| formula | symmetry | functional | remark | formation energy referenced to the P2/m phases of HfTaS$_{2}$Se$_{2}$ and HfVS$_{2}$Se$_{2}$ [meV per atom] |
|---|---|---|---|---|
| Hf$_{2}$TaVS$_{4}$Se$_{4}$ | C2/m, no. 12 | DFT-LDA | doubtful: it includes the strain energy of another functional's geometry | 4.583 |